Formula & Symmetry & Method & Result \\
\hline
CaAu2GaSn & P4/nmm & r2SCAN meta-GGA & per-atom electron population of the occupied Sn(5s) states 1.6; centroid of the occupied Sn 5s PDOS (E$_{F}$ = 0) -7.36 eV; per-atom electron population of the occupied Sn(5p) states 2.9; centroid of the occupied Sn 5p PDOS (E$_{F}$ = 0) -3.46 eV \\
Hf$_{2}$ZrPd$_{4}$Sb$_{4}$ & Pm & r2SCAN meta-GGA & per-atom electron population of the occupied Sb(5s) states 1.5; centroid of the occupied Sb 5s PDOS (E$_{F}$ = 0) -10.35 eV; per-atom electron population of the occupied Sb(5p) states 3.6; centroid of the occupied Sb 5p PDOS (E$_{F}$ = 0) -3.78 eV \\